DFT results

α-zinc pyrovanadate | r²SCAN | density ρ 3.95 g/cm3 | ΔE vs. competing phases -20 meV atom⁻¹ | E$_{coh}$ 5.17 eV per atom
C18H6Ag2N14 [P21/c] | r²SCAN+rVV10 | hydrostatic pressure coefficient of the energy gap 20.7 meV/GPa | calculated ∂E$_{g}$/∂(ln V) -0.31 eV | calculated direct-gap volume deformation potential a$_{V}$ -0.22 eV | bulk modulus 15.0 GPa
AgInF$_{4}$ [Cmmm] | r²SCAN (remark: has imaginary modes) | total (electronic + ionic) dielectric constant 6.5
LiCuPuSe$_{3}$ [Cmcm] | r²SCAN | mean Bader effective charge Q$_{B}$ of Li 0.92 e | mean Bader effective charge Q$_{B}$ of Cu 0.31 e | mean Bader effective charge Q$_{B}$ of Pu 1.77 e | mean Bader effective charge Q$_{B}$ of Se -1.00 e
CuGe$_{2}$Te$_{4}$ [P-42m] | r²SCAN+rVV10 | product of resistivity and electron mean free path along the least favourable axis 26.6 ×10⁻¹⁶ Ω m²
CuTa2(P2O7)3 [P21/c] | r²SCAN | absolute local spin moment on Cu including SOC 0.78 Bohr magnetons | total spin moment (SOC included) 1.00 μB per formula unit
bismuth selenide iodide [P2$_{1}$/m] | r²SCAN+rVV10 | nearest-neighbour Bi–Se distance 2.81 Å | nearest-neighbour Bi–I distance 3.24 Å
Ca$_{5}$GeBi$_{2}$ [Pnma] | r²SCAN shifted to the HSE06 gap+SOC | n$_{∞}$ 3.58 | optical dielectric constant 12.8 | refractive index at a wavelength of 589 nm 4.06 | birefringence in the long-wavelength limit 0.061 | birefringence value (Δn) at λ = 589 nm 0.304 | direct absorption edge (α = 1 μm⁻¹) 0.71 eV
BaMgSnSb₂ [#36] | r²SCAN+SOC (remark: The undoped crystal's own electrons and holes change the coefficient by 10 μV/K or more up to 10²¹ per cm³ at 300 K, up to 10²¹ at 600 K and up to 10²¹ at 900 K, and the second set's often at heavier doping and lower temperature too. Those values, of which some even have their sign reversed, hang on the overlap, and on giving electrons and holes the same relaxation time. r2SCAN can close a real gap. HSE06 gives these bands no gap) | undoped thermopower at 300 K with ∇T along c 6 uV/K | undoped thermopower at 600 K with ∇T along c 9 uV/K | undoped thermopower at 900 K with ∇T along c 11 uV/K
HfMo2O8 [P-3m1] | vdW-DF (remark: doubtful: it relaxed to a cell whose proportions differ from the given one's by over 8%) | electron band mass 0.95 m0
monoclinic GaTe [C2/m], interstitial S | r²SCAN+rVV10, against HSE06's band edges | acceptor level above the VBM 1.17 eV | ionization energy of the deepest defect level, measured from the nearer band edge 0.51 eV
lanthanum(III) fluoride [Pmmn], mobile holes (h⁺) | r²SCAN+SOC | 600 K Seebeck coefficient when doped to 1e+18 carriers per cubic centimeter 804 uV/K | 600 K Seebeck coefficient when doped to 1e+19 carriers per cubic centimeter 606 uV/K | 600 K Seebeck coefficient when doped to 1e+20 carriers per cubic centimeter 409 uV/K | 600 K Seebeck coefficient when doped to 1e+21 carriers per cubic centimeter 222 uV/K
V5Mn4Pd [P4/mmm] | r²SCAN | dip position in the reflection spectrum 510 nm | minimum reflectance of the dip 47 %
Sc$_{2}$TiN$_{3}$ [Immm] | r²SCAN with the coupling to phonons | r2SCAN electronic specific heat coefficient γ, including any spin-orbit correction 4.79 mJ/(mol K²)
ScZr$_{2}$Ni$_{4}$Si$_{4}$ [Immm] | r²SCAN | V/N 14.2 A^3/atom
BaIn$_{2}$ThCl$_{8}$ [Pmmm] | r²SCAN+rVV10 | mean Bader effective charge Q$_{B}$ of Ba 1.62 e | mean Bader effective charge Q$_{B}$ of In 0.84 e | mean Bader effective charge Q$_{B}$ of Th 2.64 e | mean Bader effective charge Q$_{B}$ of Cl -0.74 e
Ca$_{2}$NiAu$_{3}$Al$_{4}$ [P-4m2] | r²SCAN | Fermi-level density of states g(E$_{F}$) in the presence of SOC 0.47 per eV per atom
EuWF$_{6}$ [C2/m] | r²SCAN+U | occupation n_5d per Eu atom 0.7 | europium 5d band centre (filled states only, Fermi level at zero) -6.75 eV | occupation n_4f per Eu atom 6.6 | europium 4f band centre (filled states only, Fermi level at zero) -0.51 eV | occupation n_5d per W atom 3.5 | tungsten 5d band centre (filled states only, Fermi level at zero) -4.61 eV
TiAl(101) on orthorhombic perovskite-type CaZrO$_{3}$(001) | r²SCAN+rVV10 with HSE06 band edges | n-type Schottky barrier 1.01 eV
C$_{36}$H$_{30}$Ge$_{2}$O$_{2}$ [P-1] | r²SCAN+rVV10 | occupation n_4s per Ge atom 0.9 | normalized first moment of the occupied Ge 4s projected density of states about the VBM -8.64 eV | occupation n_4p per Ge atom 1.6 | normalized first moment of the occupied Ge 4p projected density of states about the VBM -3.57 eV | occupation n_1s per H atom 0.7 | normalized first moment of the occupied H 1s projected density of states about the VBM -5.63 eV
NiTa$_{4}$Te$_{4}$ [Pbam] | r²SCAN+rVV10 | NN Ni–Ni separation 2.36 Å | nearest-neighbour Ni–Ta distance 2.59 Å | nearest-neighbour Ta–Te distance 2.84 Å
monoclinic RbH2PO4 [P21/m] | r²SCAN | formation energy per atom -1.95 eV per atom; vs observed: RbH2PO4 (I-42d): formation enthalpy = -1569.7 kJ/mol (298 K)
Ca$_{2}$PI(0001) (R-3m)/Ge$_{2}$Sb$_{2}$Te$_{5}$(0001) (P-3m1) | r²SCAN+rVV10 | work of separation 0.16 J/m² | shortest distance across the interface 3.97 Å | interface dipole -0.16 eV
Ba$_{6}$CdAu [I4/mmm] | PET-MAD-S 1.6 (machine-learned potential) | modulus of rigidity (Hill average) 5.74 GPa | E$_{Hill}$ 15.07 GPa | elastic modulus C$_{11}$ 17.19 GPa | elastic modulus C$_{12}$ 14.58 GPa | elastic modulus C$_{13}$ 8.97 GPa | elastic modulus C$_{33}$ 21.66 GPa